Computed values

Formula & Space group & Theory & Remark & Result \\
\hline
NiMo2O7 & P21212 & r²SCAN+U & - & unit cell volume (20 atoms) 300.0 Å³ \\
aluminum tantalate (AlTaO4) & P-4m2 & PW91 & - & unit cell volume 60.49 Å³; number of atoms in the cell 6; volume per atom 10.08 Å³ \\
Mn2Rh3Bi & P-3m1 & PET-OMat-S (machine-learned potential) & - & cell volume V 95.64 Å³; number of atoms in the cell 6 \\
In3GaBi4 & R-3m & DFT (PBEsol) & - & cell volume (hexagonal axes) 689.2 Å³; number of formula units Z 3 \\
cubic CaVO3 & Pm-3m & DFT (PBE) & - & cell volume V 55.04 Å³; number of formula units Z 1; volume per atom 11.01 Å³ \\
CsLiPbSe2 & C2/m & r²SCAN+rVV10 & - & cell volume V (20 atoms) 673.6 Å³; volume per atom 33.68 Å³ \\
MnCoNiAl & F-43m & DFT (r2SCAN) & - & unit cell volume (Z = 4) 188.2 Å³; volume per atom 11.76 Å³ \\
Sn2TiS3Se3 & P3m1 & MACE-MPA-0+D3(BJ) (machine-learned potential) & - & unit cell volume 202.5 Å³; number of formula units Z 1; volume per atom 22.50 Å³ \\
tungsten hexachloride (WCl6) & R-3 & rev-vdW-DF2 & - & unit-cell volume (hexagonal axes, Z = 3) 532.4 Å³ \\
MgAgAu2 & I-4m2 & DFT (r2SCAN) & - & cell volume (8 atoms) 138.5 Å³; volume per atom 17.31 Å³ \\
KTlCdSnS4 & I222 & hybrid DFT (HSE06) & - & cell volume V (Z = 2) 422.7 Å³ \\
Ba2CaSnSe3S & Pm & PET-MAD-S 1.6 (machine-learned potential) & - & cell volume (8 atoms) 245.6 Å³; volume per atom 30.70 Å³ \\
SnGeSb4Te8 & P2/m & rev-vdW-DF2 & - & volume of the unit cell (14 atoms) 446.7 Å³ \\
TaVNi12In2 & I4/mmm & DFT (PBEsol) & - & unit cell volume (Z = 2) 380.2 Å³; volume per atom 11.88 Å³ \\
LaGeSbO6 & P312 & r²SCAN+rVV10 & - & volume of the conventional unit cell (9 atoms) 118.4 Å³ \\
CdZnTe2 & R3m & DFT (PBE) & - & unit cell volume (hexagonal axes) 393.6 Å³; number of formula units Z 3; volume per atom 32.80 Å³ \\
C52H32N6 & P-1 & r²SCAN+D3(BJ) & doubtful: the cell isn't fully relaxed & volume of the conventional unit cell (90 atoms) 895.9 Å³ \\
TiWO5 & Pmn2_1 & WC & - & cell volume (Z = 2) 183.8 Å³ \\
Ba2TlNbO6 & C2/m & DFT (r2SCAN) & - & unit cell volume 299.5 Å³; number of atoms in the cell 20; volume per atom 14.97 Å³ \\
MnIr5 & P2/m & DFT (PBEsol) & - & unit cell volume 81.80 Å³; number of formula units Z 1 \\
α-GeSe & Pnma & rev-vdW-DF2 & - & unit cell volume (Z = 4) 188.7 Å³ \\
PtRu2GaAl2 & Cmmm & DFT (PBE) & - & cell volume 167.2 Å³; number of formula units Z 2 \\
Tl3Cr2VSe6 & C2/m & DFT (r2SCAN) & - & volume of the conventional unit cell (24 atoms) 566.9 Å³; volume per atom 23.62 Å³ \\
HgPb3S2Se2 & Pmm2 & PET-OMat-S (machine-learned potential) & - & volume of the conventional unit cell (Z = 1) 227.1 Å³ \\